First-principles data

r²SCAN+U gives the silver nickel scandium fluoride Ag2NiScF7 in Imm2 a per-atom electron population of the occupied F(2p) states of 5.7 and a F 2p-band center vs. VBM (occupied states) of -4.12 eV.
r²SCAN predicts that La5CO4 in I4/m has a per-atom electron population of the occupied O(2p) states of 4.8 and an oxygen 2p band centre (filled states only, Fermi level at zero) of -5.02 eV.
r²SCAN+U predicts that the copper cobalt oxide Cu3Co9O16 in Cm has a per-atom electron population of the occupied Cu(3d) states of 9.1, a Cu 3d-band center vs. VBM (occupied states) of -3.97 eV, a per-atom electron population of the occupied Co(3d) states of 7.2, a Co 3d-band center vs. VBM (occupied states) of -2.23 eV, a per-atom electron population of the occupied O(2p) states of 5.0 and an O 2p-band center vs. VBM (occupied states) of -3.72 eV.
r²SCAN predicts that PaPu2Zn6 in R-3m has a per-atom electron population of the occupied Pu(5f) states of 5.5, a plutonium 5f band centre (filled states only, Fermi level at zero) of -1.20 eV, a per-atom electron population of the occupied Zn(3d) states of 9.9 and a zinc 3d band centre (filled states only, Fermi level at zero) of -7.50 eV.
r²SCAN+rVV10 predicts that the cesium potassium selenide CsK3Se2 in Pmc2_1 has a per-atom electron population of the occupied Cs(5p) states of 5.9, a Cs 5p-band center vs. VBM (occupied states) of -8.25 eV, a per-atom electron population of the occupied K(3p) states of 6.0, a K 3p-band center vs. VBM (occupied states) of -13.51 eV, a per-atom electron population of the occupied Se(4p) states of 5.4 and a Se 4p-band center vs. VBM (occupied states) of -0.39 eV.
r²SCAN gives the scandium zirconium manganese arsenide Sc3Zr3MnAs2 in P-62m a per-atom electron population of the occupied Sc(3d) states of 1.9, a scandium 3d band centre (filled states only, Fermi level at zero) of -1.46 eV, a per-atom electron population of the occupied Zr(4d) states of 3.2, a zirconium 4d band centre (filled states only, Fermi level at zero) of -1.65 eV, a per-atom electron population of the occupied Mn(3d) states of 5.7 and a manganese 3d band centre (filled states only, Fermi level at zero) of -2.48 eV.
r²SCAN+rVV10 predicts that Y8Si3Te3Se in R-3m has a per-atom electron population of the occupied Y(4d) states of 2.0, an yttrium 4d band centre (filled states only, Fermi level at zero) of -2.59 eV, a per-atom electron population of the occupied Si(3p) states of 3.3, a silicon 3p band centre (filled states only, Fermi level at zero) of -1.83 eV, a per-atom electron population of the occupied Te(5s) states of 1.6 and a tellurium 5s band centre (filled states only, Fermi level at zero) of -12.25 eV.
r²SCAN gives intermetallic CaMgPtGa2 in Imm2 a per-atom electron population of the occupied Pt(5d) states of 9.2, a platinum 5d band centre (filled states only, Fermi level at zero) of -3.43 eV, a per-atom electron population of the occupied Ga(4s) states of 1.4, a gallium 4s band centre (filled states only, Fermi level at zero) of -6.42 eV, a per-atom electron population of the occupied Ga(4p) states of 2.7 and a gallium 4p band centre (filled states only, Fermi level at zero) of -2.76 eV.
r²SCAN gives intermetallic TaMn2Pt8 in C2/m a per-atom electron population of the occupied Ta(5d) states of 3.8, a tantalum 5d band centre (filled states only, Fermi level at zero) of -3.82 eV, a per-atom electron population of the occupied Mn(3d) states of 5.5, a manganese 3d band centre (filled states only, Fermi level at zero) of -3.10 eV, a per-atom electron population of the occupied Pt(5d) states of 9.0 and a platinum 5d band centre (filled states only, Fermi level at zero) of -3.58 eV.
r²SCAN+U predicts that the barium uranium titanium oxide Ba4UTi3O12 in I4/mmm has a per-atom electron population of the occupied Ba(5p) states of 5.9, a Ba 5p-band center vs. VBM (occupied states) of -12.99 eV, a per-atom electron population of the occupied U(6d) states of 1.6, a U 6d-band center vs. VBM (occupied states) of -5.88 eV, a per-atom electron population of the occupied U(5f) states of 2.6 and a U 5f-band center vs. VBM (occupied states) of -3.56 eV.
r²SCAN predicts that the calcium iridium germanide CaIrGe2 in Cmcm has a per-atom electron population of the occupied Ir(5d) states of 8.2, an iridium 5d band centre (filled states only, Fermi level at zero) of -3.05 eV, a per-atom electron population of the occupied Ge(4s) states of 1.5, a germanium 4s band centre (filled states only, Fermi level at zero) of -9.14 eV, a per-atom electron population of the occupied Ge(4p) states of 3.0 and a germanium 4p band centre (filled states only, Fermi level at zero) of -3.52 eV.
r²SCAN gives Ba4Mg3H14 in P-62m a per-atom electron population of the occupied Ba(5p) states of 6.0, a Ba 5p-band center vs. VBM (occupied states) of -11.86 eV, a per-atom electron population of the occupied H(1s) states of 1.6 and a H 1s-band center vs. VBM (occupied states) of -1.70 eV.
r²SCAN predicts that NiCu3Ga2 in C2/m has a per-atom electron population of the occupied Ga(4p) states of 2.5 and a gallium 4p band centre (filled states only, Fermi level at zero) of -4.51 eV.
r²SCAN+rVV10 predicts that the barium titanium sulfide BaTi8S16 in P-3m1 has a per-atom electron population of the occupied Ba(5p) states of 6.0, a barium 5p band centre (filled states only, Fermi level at zero) of -13.78 eV, a per-atom electron population of the occupied Ti(3d) states of 2.6, a per-atom electron population of the occupied S(3p) states of 4.6 and a sulfur 3p band centre (filled states only, Fermi level at zero) of -3.57 eV.
r²SCAN predicts that CsTaMoO6 in Imma has a per-atom electron population of the occupied O(2p) states of 4.9 and an O 2p-band center vs. VBM (occupied states) of -2.14 eV.
r²SCAN+rVV10 gives Ba2GeSbAs in P2_1/m a per-atom electron population of the occupied Ba(5p) states of 6.0, a barium 5p band centre (filled states only, Fermi level at zero) of -13.73 eV, a per-atom electron population of the occupied Ge(4s) states of 1.6, a germanium 4s band centre (filled states only, Fermi level at zero) of -8.44 eV, a per-atom electron population of the occupied Ge(4p) states of 2.9 and a per-atom electron population of the occupied Sb(5s) states of 1.7.
r²SCAN predicts that Ag2BiSbS4 in Imma has a per-atom electron population of the occupied Ag(4d) states of 9.9, an Ag 4d-band center vs. VBM (occupied states) of -3.63 eV, a per-atom electron population of the occupied Bi(6s) states of 2.0, a Bi 6s-band center vs. VBM (occupied states) of -10.74 eV, a per-atom electron population of the occupied Bi(6p) states of 2.2 and a per-atom electron population of the occupied Sb(5s) states of 2.0.
r²SCAN predicts that RaSrTa2O7 in Immm has a per-atom electron population of the occupied Ta(5d) states of 2.4, a Ta 5d-band center vs. VBM (occupied states) of -3.63 eV, a per-atom electron population of the occupied O(2p) states of 5.0 and an O 2p-band center vs. VBM (occupied states) of -2.20 eV.
r²SCAN gives intermetallic V3Cr4Mn in P4/mmm a per-atom electron population of the occupied V(3d) states of 3.9, a vanadium 3d band centre (filled states only, Fermi level at zero) of -1.56 eV, a per-atom electron population of the occupied Cr(3d) states of 5.2, a chromium 3d band centre (filled states only, Fermi level at zero) of -1.84 eV, a per-atom electron population of the occupied Mn(3d) states of 5.6 and a manganese 3d band centre (filled states only, Fermi level at zero) of -3.04 eV.
r²SCAN+rVV10 gives C30H36B2O4 in P-1 a per-atom electron population of the occupied C(2p) states of 2.9, a C 2p-band center vs. VBM (occupied states) of -4.50 eV, a per-atom electron population of the occupied H(1s) states of 0.7, a H 1s-band center vs. VBM (occupied states) of -4.93 eV, a per-atom electron population of the occupied B(2p) states of 1.3 and a B 2p-band center vs. VBM (occupied states) of -5.40 eV.
r²SCAN predicts that Pd8In2P in Immm has a per-atom electron population of the occupied P(3p) states of 3.4 and a phosphorus 3p band centre (filled states only, Fermi level at zero) of -5.17 eV.
r²SCAN predicts that La3CoGa in C2/m has a per-atom electron population of the occupied Ga(4s) states of 1.2, a gallium 4s band centre (filled states only, Fermi level at zero) of -5.95 eV, a per-atom electron population of the occupied Ga(4p) states of 2.1 and a gallium 4p band centre (filled states only, Fermi level at zero) of -1.56 eV.
r²SCAN gives intermetallic CaAg2Au8 in C2/m a per-atom electron population of the occupied Ag(4d) states of 9.9, a silver 4d band centre (filled states only, Fermi level at zero) of -4.56 eV, a per-atom electron population of the occupied Au(5d) states of 9.8 and a gold 5d band centre (filled states only, Fermi level at zero) of -4.34 eV.
r²SCAN predicts that half-Heusler TiPtGe has a per-atom electron population of the occupied Ge(4p) states of 3.2 and a Ge 4p-band center vs. VBM (occupied states) of -3.05 eV.
r²SCAN+U predicts that the strontium iron tungsten oxide Sr5Fe3W2O15 in I4/m has a per-atom electron population of the occupied Fe(3d) states of 5.8, an iron 3d band centre (filled states only, Fermi level at zero) of -6.35 eV, a per-atom electron population of the occupied W(5d) states of 3.0, a tungsten 5d band centre (filled states only, Fermi level at zero) of -6.65 eV, a per-atom electron population of the occupied O(2p) states of 5.1 and an oxygen 2p band centre (filled states only, Fermi level at zero) of -4.50 eV.
r²SCAN predicts that intermetallic CaMg3Au2 in Pmc2_1 has a per-atom electron population of the occupied Au(5d) states of 9.8 and a gold 5d band centre (filled states only, Fermi level at zero) of -5.08 eV.
r²SCAN+U predicts that the strontium tin vanadium fluoride SrSnVF6 in P-31c has a per-atom electron population of the occupied Sn(5s) states of 1.9, a Sn 5s-band center vs. VBM (occupied states) of -5.48 eV, a per-atom electron population of the occupied Sn(5p) states of 0.7, a Sn 5p-band center vs. VBM (occupied states) of -6.86 eV, a per-atom electron population of the occupied V(3d) states of 3.4 and a V 3d-band center vs. VBM (occupied states) of -0.74 eV.
r²SCAN gives Sc4Cr2Al3C3 in C2/c a per-atom electron population of the occupied Sc(3d) states of 1.9, a scandium 3d band centre (filled states only, Fermi level at zero) of -2.28 eV, a per-atom electron population of the occupied Cr(3d) states of 5.0, a chromium 3d band centre (filled states only, Fermi level at zero) of -2.26 eV, a per-atom electron population of the occupied Al(3p) states of 2.3 and an aluminum 3p band centre (filled states only, Fermi level at zero) of -2.60 eV.
r²SCAN predicts that intermetallic Y5Co2Ag in I4/mcm has a per-atom electron population of the occupied Y(4d) states of 2.1, an yttrium 4d band centre (filled states only, Fermi level at zero) of -1.54 eV, a per-atom electron population of the occupied Co(3d) states of 7.9, a cobalt 3d band centre (filled states only, Fermi level at zero) of -1.66 eV, a per-atom electron population of the occupied Ag(4d) states of 9.7 and a silver 4d band centre (filled states only, Fermi level at zero) of -5.14 eV.
r²SCAN+U predicts that CeH2CP2O6 in C2/m has a per-atom electron population of the occupied Ce(5d) states of 1.3, a Ce 5d-band center vs. VBM (occupied states) of -3.49 eV, a per-atom electron population of the occupied Ce(4f) states of 0.8, a Ce 4f-band center vs. VBM (occupied states) of -1.47 eV, a per-atom electron population of the occupied H(1s) states of 0.6 and a H 1s-band center vs. VBM (occupied states) of -4.19 eV.
r²SCAN predicts that the scandium titanium silicide ScTiSi2 in Amm2 has a per-atom electron population of the occupied Sc(3d) states of 2.1, a scandium 3d band centre (filled states only, Fermi level at zero) of -2.08 eV, a per-atom electron population of the occupied Ti(3d) states of 3.0, a titanium 3d band centre (filled states only, Fermi level at zero) of -1.65 eV, a per-atom electron population of the occupied Si(3p) states of 3.1 and a silicon 3p band centre (filled states only, Fermi level at zero) of -3.55 eV.
r²SCAN predicts that the magnesium platinum telluride MgPtTe in F-43m has a per-atom electron population of the occupied Pt(5d) states of 9.3, a platinum 5d band centre (filled states only, Fermi level at zero) of -4.06 eV, a per-atom electron population of the occupied Te(5s) states of 1.8, a tellurium 5s band centre (filled states only, Fermi level at zero) of -13.14 eV, a per-atom electron population of the occupied Te(5p) states of 4.6 and a tellurium 5p band centre (filled states only, Fermi level at zero) of -5.03 eV.